Computed values

r2SCAN run on Ti2TaSi2 (P4/mbm) finished: conventional cell volume (Z = 2) = 152.3 Å³
HSE06 run on TiAs (P-6m2) finished: conventional cell volume (2 atoms) = 34.60 Å³
r2SCAN+rVV10 run on La4YS7 (Cm) finished: conventional cell volume (24 atoms) = 619.0 Å³
PET-MAD-S 1.6+D3(BJ) (machine-learned potential) run on trigonal lithium hafnium fluoride (Li2HfF6) (P-31m) finished: conventional cell volume = 96.28 Å³, number of formula units Z = 1, volume per atom = 10.70 Å³